Computed values

At the N12 level, tantalum incorporated on the titanium sublattice in MoO$_6$TiV$_2$ (R3) (1 in every 4 substituted) (remark: doubtful) shows a net spin moment of the cell of 8.999 μB and a largest spin moment on one atom of 1.566 μB.
At the r2SCAN+rVV10 level, copper incorporated on the manganese sublattice in Br$_6$GeMn$_2$ (C2/m) (1 in every 8 substituted) shows a net spin moment of the cell of 36 μB and a largest spin moment on one atom of 4.605 μB.
According to HSE06, a Re substitutional on Fe (Re_Fe) in dysprosium iron copper oxide (DyFe4Cu3O12) (Im-3, no. 204) (sublattice concentration 1/8) (remark: doubtful) has a net spin moment of the cell of 25 μB.
According to PBEsol, strontium incorporated on the niobium sublattice in fergusonite NbO$_4$Y (1 in every 4 substituted) has a net spin moment of the cell of 3 μB and a largest spin moment on one atom of 0.538 μB.